DFT results

crystal  functional  remark  minimum distance from Se to its nearest neighbors [Å]
pyrite PdSe2  PBEsol  doubtful: the k-mesh, or the interpolation on it, may be too coarse  2.447